Computed values

With DFT-r2SCAN, we obtain for FeIr5 in Amm2 a slope of ln(magnetic moment) vs. ln(volume) of 0.87 and a bulk modulus (K) of 329 GPa.